Simulation summary

According to r2SCAN, Co₄Si₃ (space group P2₁/m) has a net magnetization of 0.4 Bohr magnetons per atom.

According to r2SCAN, PdSc2O4 (space group P4/ncc) has a net magnetization of 0.0 Bohr magnetons per atom.

According to r2SCAN, Sc₃Sn (space group I4/mmm) has a net magnetization of 0.2 Bohr magnetons per atom.

At the HSE06 level, NaLiMnI₃Br (space group P1) shows a net magnetization of 0.7 Bohr magnetons per atom.

According to r2SCAN, KCoO₂ (space group P1) has a net magnetization of 0.0 Bohr magnetons per atom.

At the r2SCAN level, Sc2HfN (space group P3m1) (remark: the magnetic order is undecided) shows a net magnetization of 0.1 Bohr magnetons per atom.

At the r2SCAN level, Ba₂AgAu₆ (space group P31m) shows a net magnetization of 0.0 Bohr magnetons per atom.

According to r2SCAN, PaU₂O₈ (space group Pmma) has a net magnetization of 0.0 Bohr magnetons per atom.

According to HSE06, Ba₃Mn₂O₈ (barium hypomanganate) (space group R-3m) has a net magnetization of 0.0 Bohr magnetons per atom.

At the HSE06 level, chalcopyrite LiInTe2 (space group I-42d) shows a net magnetization of 0.0 Bohr magnetons per atom.

At the MS2 level, CrS (chromous sulfide) (space group C2/c) (remark: in its own antiferromagnetic order) shows a net magnetization of 0.0 Bohr magnetons per atom.

At the r2SCAN level, BaMn₃S₄ (space group I-42d) shows a net magnetization of 0.6 Bohr magnetons per atom.

At the optB86b-vdW level, TaReS₃Te (space group P3m1) shows a net magnetization of 0.0 Bohr magnetons per atom.

At the B3LYP level, Y₅Pb₃ (space group P6₃/mcm) shows a net magnetization of 0.0 Bohr magnetons per atom.

At the OFR2 level, CaAgZn (space group C2/m) shows a net magnetization of 0.0 Bohr magnetons per atom.

At the r2SCAN level, Sc₈Ni₂In (space group C2/m) shows a net magnetization of 0.3 Bohr magnetons per atom.

According to r2SCAN, Tb₃SnB (space group Pm-3m) (remark: 4f moments left out) has a net magnetization of 0.0 Bohr magnetons per atom.

At the r2SCAN level, CaMg₅Ta₂O₂N₆ (space group Pc) shows a net magnetization of 0.0 Bohr magnetons per atom.

According to HSE06, Li₂PbMnCl₆ (space group P-1) (120° spin spiral) has a net magnetization of 0.0 Bohr magnetons per atom.

According to r2SCAN, Ti8Tc3Ni5 (space group Pm-3m) has a net magnetization of 0.0 Bohr magnetons per atom.

At the r2SCAN level, Sc20Mn3Ni4 (space group Amm2) (remark: the magnetic order is undecided) shows a net magnetization of 0.0 Bohr magnetons per atom.

At the r2SCAN level, K₄OsO₄ (space group C2/m) shows a net magnetization of 0.0 Bohr magnetons per atom.

According to HSE06, FeZn₆ (space group Fm-3m) (FM) has a net magnetization of 0.3 Bohr magnetons per atom.

At the SCAN+rVV10 level, Na₆CrS₄ (space group P6₃mc) (AFM, alternating (0001) planes) shows a net magnetization of 0.0 Bohr magnetons per atom.